Computed values

- MoCo2Ir [Cmcm, orthorhombic]: r2SCAN incompressibility 266 GPa
- InB3N2As2 [Cm], at 3 GPa: r2SCAN density of states within about 0.2 eV of the Fermi energy 0.199 states/eV per atom
- Rh2FeGa [P4/mmm, tetragonal]: r2SCAN largest spin magnetic moment in an atom-centered sphere 3.40 μ_B
- Ca2Ge [Pnma, orthorhombic]: r²SCAN+rVV10 maximum acousto-optical figure of merit n⁶p²/(ρv³) for longitudinal sound waves 58.29 10⁻¹⁵ s³/kg, maximum n⁷p²/(ρv) for Brillouin scattering 2765 10⁻⁹ m² s/kg, pressure coefficient of the mean refractive index -12.43 10⁻³ per GPa, max. stress optical coefficient (SOC) 16.5 per TPa